Calculated properties

Formula  Space group  Theory  Remark  Result
Mg3O2Se  Cc  SevenNet-l3i5 (machine-learned potential)  -  conventional cell volume 382.7 Å³; number of formula units Z 4; volume per atom 15.95 Å³
LaAlSeS  Pm  GGA-PBEsol  -  volume of the unit cell (Z = 2) 177.3 Å³
B11 TiAu  -  GGA-PBE  -  conventional cell volume 68.49 Å³; number of atoms in the cell 4
Al6As5Se  C2/m  HISS  -  cell volume 432.4 Å³; number of atoms in the cell 24
Sr6RhPd2 intermetallic  P2_1/c  r²SCAN  -  unit-cell volume (Z = 2) 635.8 Å³
NiAgPd2Au2  P3m1  HSE  doubtful  unit cell volume (6 atoms) 95.82 Å³
La4TiAsTe2  P2/m  MACE-MPA-0 (machine-learned potential)  -  volume of the unit cell (Z = 1) 260.7 Å³; volume per atom 32.59 Å³
Sc6RuRhAl intermetallic  Immm  r²SCAN  -  conventional cell volume (Z = 4) 745.6 Å³
NbN  R3m  r2SCAN-L  -  volume of the unit cell (hexagonal axes, Z = 6) 130.4 Å³
Zr3WGe3Si5  P2  r²SCAN  -  cell volume (Z = 1) 194.9 Å³; volume per atom 16.24 Å³
barium titanium tin oxide Ba2TiSnO6  P4/mmm  GGA-PBEsol  -  unit cell volume 133.1 Å³; number of atoms in the cell 10
Na8Se3S  R-3m  r²SCAN  -  unit-cell volume (hexagonal axes) 907.9 Å³; number of formula units Z 3
Cs2Cu2Cl2IBr  Amm2  r2SCAN+D4  -  volume of the conventional unit cell 503.5 Å³; number of formula units Z 2; volume per atom 31.47 Å³
HfMoS2Te2  P-6m2  rev-vdW-DF2  -  cell volume V 143.3 Å³; number of formula units Z 1
magnesium mercury sulfide Mg4HgS5  I4/m  r²SCAN  -  unit-cell volume 369.2 Å³; number of atoms in the cell 20
lanthanum nickel antimonide LaNi2Sb2  P4/nmm  r²SCAN  -  cell volume (Z = 2) 202.4 Å³
Co2PtCu intermetallic  Pmmm  GGA-PBEsol  -  volume of the conventional unit cell 47.85 Å³; number of formula units Z 1
Al6C3N2  R-3m  MACE-MPA-0 (machine-learned potential)  -  volume of the conventional unit cell (hexagonal axes, 33 atoms) 380.5 Å³; volume per atom 11.53 Å³
zirconium titanium silicide ZrTiSi4  Pmma  r2SCAN+D3(BJ)  -  unit-cell volume 181.9 Å³; number of formula units Z 2
Hf3Ru3SiAs2  P-62m  r²SCAN  -  volume of the unit cell (Z = 1) 142.4 Å³
Rh2AuBi2 intermetallic  P4/mbm  r²SCAN  -  conventional cell volume 198.1 Å³; number of formula units Z 2
L10 MnPd  -  SOGGA  -  unit cell volume 27.59 Å³; number of atoms in the cell 2
Zr7Ir3 intermetallic  P4/mbm  r²SCAN  -  unit cell volume 418.6 Å³; number of atoms in the cell 20; volume per atom 20.93 Å³
thallium gallium selenide TlGaSe2  I4/mcm  r2SCAN+rVV10  -  volume of the conventional unit cell 413.4 Å³; number of atoms in the cell 16; volume per atom 25.84 Å³
fluorite UO2  -  RPBE  -  unit cell volume (Z = 4) 162.8 Å³
D0a NbNi3  -  HSE06+D3  -  unit cell volume (8 atoms) 91.52 Å³
Mo3Co intermetallic  Pm-3n  GGA-PBEsol  -  conventional cell volume 112.9 Å³; number of formula units Z 2
lithium copper oxide LiCu7O4  P2/m  WC  -  volume of the unit cell (12 atoms) 149.0 Å³; volume per atom 12.42 Å³
La2Cu4As3  I-4m2  PET-OMat-S (machine-learned potential)  -  unit-cell volume 352.7 Å³; number of formula units Z 2
Cu2AlBSe4  I-4  r2SCAN+D4  -  unit cell volume (16 atoms) 303.6 Å³; volume per atom 18.97 Å³
Eu3Pr4Ir3  P63mc  PBE+U  -  unit cell volume (Z = 2) 612.8 Å³
W2SSe3  C2/m  PBE+D3(BJ)  -  conventional cell volume 462.2 Å³; number of formula units Z 4